r²SCAN+U+rVV10 gives CaMnI4 (No. 12) a Mn quadrupolar coupling magnitude of 4.23 MHz and a position of the highest-frequency peak in the manganese NQR spectrum of 1.15 MHz. r2SCAN meta-GGA predicts that HfMn2Ge2 (No. 139) has a Mn quadrupolar coupling magnitude of 27.5 MHz, a position of the highest-frequency peak in the manganese NQR spectrum of 8.24 MHz, a germanium electric field gradient (V_zz) of 3.96 ×10²¹ V/m², a germanium electric field gradient (EFG) asymmetry parameter of 0.00, a Ge quadrupolar coupling magnitude of 18.8 MHz and a position of the highest-frequency peak in the germanium NQR spectrum of 3.13 MHz. r2SCAN meta-GGA gives ThGaAl (No. 187) a Ga quadrupolar coupling magnitude of 2.10 MHz, a position of the highest-frequency peak in the gallium NQR spectrum of 1.05 MHz, an aluminum electric field gradient (V_zz) of -0.37 ×10²¹ V/m², an aluminum electric field gradient (EFG) asymmetry parameter of 0.00, an Al quadrupolar coupling magnitude of 1.32 MHz and a position of the highest-frequency peak in the aluminum NQR spectrum of 0.396 MHz. r²SCAN+rVV10 predicts that AuSb2As2 (C2/m) has an As quadrupolar coupling magnitude of 33.6 MHz and a position of the highest-frequency peak in the arsenic NQR spectrum of 16.8 MHz.